Computed values

We ran PET-MAD, in a cluster expansion on structures that the potential relaxed and DFT didn't on Cu2SCl (Pmn21) (pair: Cl S) (remark: not scaled to DFT) and found that its share of antisites at 1000 K by a learned potential's cluster expansion, scaled to DFT is 50 % and its ordering energy by a learned potential's cluster expansion, scaled to DFT is 6 meV per atom.